RuAl (111) [Pm-3m]/SnS2 (0001) [P-3m1] stack by r²SCAN+rVV10 -> smallest cross-interface atomic separation 2.13 Å, interface dipole potential step ΔV -0.45 eV